Q: What does the study of adsorption in BEEF-vdW (on RPBE's structures) give for LaPtGeSi₂ (100) in Imm2?
A: The BEEF-vdW ensemble uncertainty in the H adsorption energy is 0.09 eV, the standard deviation σ_BEEF of the binding energy of adsorbed CH₃ is 0.30 eV and the standard deviation of E_ads(H) − E_ads(CH₃) over the BEEF-vdW ensemble is 0.28 eV.